First-principles data

According to HISS, CeNiO3 (R-3c) (remark: doubtful) has a unit cell volume (hexagonal axes, Z = 6) of 341.3 Å³. At the HISS level, PtCu (Pm-3m) shows a unit cell volume (2 atoms) of 26.82 Å³. At the r2SCAN level, aragonite-type NdBO3 shows a unit cell volume of 234.6 Å³, a number of atoms in the cell of 20 and a volume per atom of 11.73 Å³. According to optB88-vdW, HfZr2TaSe8 (P2/m) has a unit cell volume (Z = 1) of 299.0 Å³.